1. trigonal Ni2CuAl2 [P3m1]: DFT-LDA unit cell volume 63.02 Å³, number of formula units Z 1, volume per atom 12.60 Å³
2. orthorhombic NaZn2AlSe4 [Aem2]: PET-OMAD-S (machine-learned potential) unit cell volume 779.6 Å³, number of formula units Z 4
3. sulvanite-type copper vanadium telluride [P-43m]: r2SCAN+rVV10 unit cell volume (Z = 1) 199.8 Å³
4. CsRbZnS [F-43m]: DFT (PBEsol) unit cell volume 521.1 Å³, number of formula units Z 4